DFT results

rSCAN run on Sn2Ge4SiC (Fmm2, orthorhombic) (remark: doubtful: it includes the strain energy of another functional's geometry) finished: energy relative to the composition-weighted average of SnGe2C and SnGe2Si in their Pmm2 forms = -28.55 meV/atom